DFT results

RaGdCuTe3 (space group Cmcm, no. 63), 155Gd Mössbauer parameters
functional: r2SCAN+rVV10
Gd isomer shift relative to the SmPd3 source: 0.57 mm/s
quadrupole coupling eQV_zz at the Gd site: -0.96 mm/s
EFG V_zz (Gd): -2.19 ×10²¹ V/m²
EFG asymmetry (Gd): 0.48

NaGdSiS4 (space group P2_1, no. 4), 155Gd Mössbauer parameters
functional: r2SCAN
Gd isomer shift relative to the SmPd3 source: 0.56 mm/s
quadrupole coupling eQV_zz at the Gd site: -3.45 mm/s
EFG V_zz (Gd): -7.84 ×10²¹ V/m²
EFG asymmetry (Gd): 0.71